## CoRu₃ in P6̄m2
r2SCAN results
unit cell volume (Z = 1): 51.76 Å³

## HfPt₅Si in P4/mmm
r2SCAN results
unit cell volume (7 atoms): 110.3 Å³

## ScTa2C3 in C2/m
r2SCAN results
unit cell volume: 273.8 Å³
number of formula units Z: 4

## ScMn2C2 in Fddd
r2SCAN results
unit cell volume: 422.6 Å³
number of atoms in the cell: 40

## HgAl₂O₄ in Fd3̄m
HSEsol results
unit cell volume: 589.7 Å³
number of formula units Z: 8

## Ti₄CN₃ in Pm3̄m
LDA results
unit cell volume: 73.77 Å³
number of atoms in the cell: 8

## CsCl-type ruthenium monosilicide
vdW-DF-cx results
unit cell volume (2 atoms): 24.88 Å³

## ZrMoSi₂ in P2₁/m
r2SCAN+SOC results
unit cell volume (Z = 2): 126.6 Å³
volume per atom: 15.83 Å³

## CsRbBr₅Cl in Pmn2₁
r2SCAN+rVV10 results
unit cell volume: 556.5 Å³
number of formula units Z: 2
volume per atom: 34.78 Å³

## Co₂Pd₃Ni₂ in R3m
SevenNet-l3i5 (machine-learned potential) results
unit cell volume (hexagonal axes): 275.1 Å³
number of formula units Z: 3

## CoNi₂ in P3̄m1
PET-OMat-S (machine-learned potential) results
unit cell volume: 32.33 Å³
number of formula units Z: 1

## NiPt3Al8 in Pm-3m
BEEF-vdW results
unit cell volume: 204.8 Å³
number of formula units Z: 1
volume per atom: 17.07 Å³

## W₆HgSiSe₆ in P6̄
PBE results
unit cell volume (Z = 1): 297.2 Å³

## NaCu₂PSe₄ in I4̄2m
HSE06 results
unit cell volume (Z = 2): 363.7 Å³

## MgInBr₃ in Pnma
r2SCAN results
unit cell volume (Z = 4): 586.8 Å³

## Nd₃Cu₃As₄ in I4̄3d
r2SCAN+rVV10 results
unit cell volume (Z = 4): 792.0 Å³

## SiZr₃O₈ in Pmm2
PBE results
unit cell volume (12 atoms): 134.5 Å³

## VOCl₂Br in C2/m
rVV10 results
unit cell volume (Z = 4): 427.5 Å³

## Ge₁₇Se₂ in R3̄m
r2SCAN+rVV10 results
unit cell volume (hexagonal axes, 57 atoms): 1314 Å³

## SrPb₂(BO₃)₂ in P3̄
r2SCAN+rVV10 results
unit cell volume (Z = 1): 185.4 Å³
volume per atom: 16.85 Å³

## 1T-palladium ditelluride
MACE-MPA-0 (machine-learned potential) results
unit cell volume: 76.23 Å³
number of formula units Z: 1

## As₂OS₂ in Cmc2₁
optPBE-vdW results
unit cell volume: 419.2 Å³
number of atoms in the cell: 20
volume per atom: 20.96 Å³

## FeVMoO₇ in P1̄
r2SCAN results
unit cell volume (Z = 2): 285.8 Å³

## PtGeS3 in Pmma
HSE06+D3 results
unit cell volume: 203.6 Å³
number of formula units Z: 2

## YSc2Au3 in P4/mmm
optB88-vdW results
unit cell volume: 122.3 Å³
number of formula units Z: 1

## SrNiCr₂O₈ in R3̄
r2SCAN+U results
unit cell volume (hexagonal axes, Z = 3): 442.8 Å³

## chromite (FeCr₂O₄)
PBE results
unit cell volume: 588.0 Å³
number of atoms in the cell: 56

## Li₃CuS₂ in Ibam
rev-vdW-DF2 results
unit cell volume: 383.5 Å³
number of formula units Z: 4

## V₆O₁₃ (hexavanadium tridecaoxide) in C2/m
r2SCAN results
unit cell volume (Z = 2): 451.4 Å³

## ordered Hf₀.₇₅Zr₀.₂₅N in P6₃/mmc
r2SCAN results
unit cell volume (16 atoms): 187.7 Å³

## akimotoite (magnesium metasilicate)
r2SCAN results
unit cell volume (hexagonal axes, Z = 6): 262.2 Å³
volume per atom: 8.740 Å³

## 3R-MoS2 in R3m
vdW-DF3-opt2 results
unit cell volume (hexagonal axes): 159.2 Å³
number of formula units Z: 3